1. SrSn0.5Ge0.5O3/NaTaO3 on SrTiO3(001): a dielectric-dependent hybrid+SOC (remark: this method failed a lab check: barrier for electrons) CBM of NaTaO3 relative to SrSn0.5Ge0.5O3 0.754 eV
2. digallium tritelluride (space group Cc): r2SCANh (remark: without LO-TO splitting) highest phonon wavenumber at q = 0 (without LO–TO splitting) 237 cm-1
3. AlGeP(10-11) slab (space group P3m1), Ge-terminated, with Al beneath, from the bulk band edges: r2SCAN surface ionization potential (IP) 4.99 eV
4. Cs3Ce2PuTe6 (space group C2/m): r2SCAN+rVV10 formation energy -1.61 eV per atom
5. trirubidium phosphate (space group Pnma): r2SCAN static dielectric constant ε0 6.7
6. LaNi2Al3 (space group Cmcm): r2SCAN magnitude of CQ(Ni) 9.46 MHz, highest pure quadrupole resonance frequency of nickel 4.81 MHz
7. Fr2K5O2Cl3 (space group I4/mmm): r2SCAN+rVV10 shifted to the HSE06 gap long-wavelength refractive index 1.66, optical permittivity ε_opt 2.77, 589 nm refractive index 1.73, long-wavelength Δn 0.114, birefringence at 589 nm 0.195, direct absorption onset at α = 1 μm⁻¹ 2.30 eV
8. Fe3Pt (space group Cmcm): r2SCAN computed Eg 0.00 eV
9. MgGaAl2 (space group P4/mmm): G0W0@r2SCAN hot-electron lifetime at 2 eV (G0W0) 11.7 fs, mean free path for inelastic scattering of 2 eV electrons at the G0W0 level 17.1 nm, mean free path for inelastic scattering of 5 eV electrons at the G0W0 level 3.7 nm, quasihole lifetime at 2 eV from one-shot GW 10.4 fs, G0W0 hole inelastic mean free path at 2 eV 13.4 nm
10. CeNi (space group Cmcm), uniaxially strained by +1% along [010]: HISS density of states within about 0.2 eV of the Fermi energy 0.601 states/eV per atom, average vF 3.213 10⁵ m/s
11. K3La2NpS6 (space group C2/m): r2SCAN+rVV10 net magnetization 0.00 Bohr magnetons per atom
12. NbPtGa (space group F-43m): PBEsol frequency of the lowest Γ-point optical mode (negative values denote imaginary frequencies) 191.5 cm-1